Computed values

1. orthorhombic caesium lead chloride [#62]: r2SCAN+rVV10 (remark: without LO-TO splitting) highest optical phonon frequency at Γ 251 1/cm
2. Er3Si5/Si(110) stack, with interfacial Ir: r2SCAN with HSE06 band edges (remark: this method failed its lab check; 4f levels left out) electron Schottky barrier 0.71 eV, hole Schottky barrier 0.41 eV
3. CdSr3O (211) [#221]: r2SCAN vacuum work function 2.58 eV
4. Rb3B12H12I [#166]: r2SCAN elastic stiffness C11 26.0 GPa, elastic stiffness C12 9.5 GPa, elastic stiffness C13 10.2 GPa, elastic stiffness C33 22.2 GPa, elastic stiffness C44 12.9 GPa, elastic stiffness C14 2.0 GPa